r²SCAN with HSE06 band edges gives a Be-for-B substitution (Be_B) in CuBO2 in I-42d, #122 (remark: further charges may be stable; Its formation energy is below zero at every Fermi level, so either the crystal takes up this defect in bulk, or a competing phase that would limit it isn't listed) an emission width at 300 K (electron capture at charge 0) of 0.59 eV.

r²SCAN+rVV10 with HSE06 band edges gives an O-for-As substitution (O_As) in Rb2Mg5As4 (rubidium magnesium arsenide) in Cmcm, #63 (8f site, fractional coordinates 0, 0.27, 0.1) an emission width at 300 K (hole capture at charge 0) of 0.37 eV.

r²SCAN with HSE06 band edges predicts that Si on Ge's site in CaGeSiO5 in C2/c has an emission width at 300 K (electron capture at charge +1) of 0.79 eV.

r²SCAN with HSE06 band edges predicts that interstitial O (O_i) in α-V2Mg2O7 in P21/c, #14 has an emission width at 300 K (hole capture at charge -2) of 0.63 eV.

r²SCAN with HSE06 band edges gives a Si-for-N substitution (Si_N) in gamma-TaON (site multiplicity 4, Wyckoff letter i, coordinates 0.05, 0, 0.86) (remark: further charges may be stable) an emission width at 300 K (hole capture at charge -1) of 0.42 eV.

HSE06 predicts that the Al vacancy (V_Al) in corundum (Al2O3) has an emission width at 300 K (electron capture at charge -2) of 0.88 eV.

r²SCAN with HSE06 band edges gives Cl on O's site in TbTaO4 in C2/c (site 8f at 0.16 0.29 0.66) (remark: further charges may be stable) an emission width at 300 K (hole capture at charge 0) of 0.66 eV.

r²SCAN with HSE06 band edges predicts that Se on the O site (Se_O) in YBO2Se in Cmc21, #36 (site 4a: 0 0.12 0.52) has an emission width at 300 K (electron capture at charge +1) of 0.60 eV.

r²SCAN with HSE06 band edges gives a Cr-for-Sn substitution (Cr_Sn) in chalcopyrite SnBeAs2 in I-42d, #122 an emission width at 300 K (electron capture at charge 0) of 0.25 eV.

r²SCAN with HSE06 band edges gives a H interstitial (H_i) in Y6MoO12 (yttrium molybdenum oxide) in R-3, #148 (remark: further charges may be stable) an emission width at 300 K (hole capture at charge 0) of 0.63 eV.

r²SCAN with HSE06 band edges predicts that Tb on Zn's site in RbZnBe3F9 in P-6c2 has an emission width at 300 K (hole capture at charge 0) of 1.05 eV.

r²SCAN+rVV10 with HSE06 band edges gives In on the Cu site (In_Cu) in InCuGeSe4 in I-4, #82 (remark: further charges may be stable) an emission width at 300 K (hole capture at charge 0) of 0.36 eV.

r²SCAN with HSE06 band edges predicts that a C-for-N substitution (C_N) in MgGeN2 in Cm, #8 (site 2a: 0.2 0 0.09) has an emission width at 300 K (electron capture at charge 0) of 0.51 eV.

r²SCAN+rVV10 with HSE06 band edges predicts that Ga on Sn's site in 2H-SnS2 in P-3m1 has an emission width at 300 K (electron capture at charge 0) of 0.40 eV.

HSE06 gives a B-for-C substitution (B_C) in 8H-SiC (Wyckoff site 2b, x = 1/3, y = 2/3, z = 0.22) an emission width at 300 K (electron capture at charge 0) of 0.51 eV.

r²SCAN with HSE06 band edges gives a Cl-for-O substitution (Cl_O) in BaSnP2O8 in C2/m, #12 (site multiplicity 4, Wyckoff letter i, coordinates 0.31, 0, 0.88) an emission width at 300 K (hole capture at charge -1) of 0.84 eV.